InB<sub>2</sub>N<sub>3</sub> (space group P6<sub>3</sub>/m), pressurized to 3 GPa | rVV10 | CBM effective mass 0.28 m0
C<sub>16</sub>H<sub>11</sub>ClO (space group P1) | HSE06+D3(BJ) (remark: doubtful) | CBM effective mass 5.54 m0
TlY(SO<sub>4</sub>)<sub>2</sub> (space group P-3m1) | r²SCAN | CBM effective mass 0.65 m0
C7H4O3Pb (space group P21/c) | r2SCAN+rVV10 | CBM effective mass 1.80 m0
Rb<sub>2</sub>TeSe<sub>4</sub> (space group C2/m) | r2SCAN+rVV10 | CBM effective mass 0.54 m0
CaTlSbCl6 (space group P312) | LDA | CBM effective mass 1.32 m0
InGa<sub>3</sub>Se<sub>3</sub>S (space group Pm) | r2SCAN+D4+SOC | CBM effective mass 0.17 m0
Al<sub>5</sub>P<sub>2</sub>AsSb<sub>2</sub> (space group R3m) | LDA | CBM effective mass 0.35 m0
BaSrSbI (space group R3m) | r2SCAN+rVV10 | CBM effective mass 0.60 m0
Bi3TiTaO9 (space group P21) | r²SCAN | CBM effective mass 1.30 m0
RbCrS<sub>2</sub> (space group R-3m) | r²SCAN | CBM effective mass 0.63 m0
Lu3TaO7 (space group C2221) | r²SCAN | CBM effective mass 1.70 m0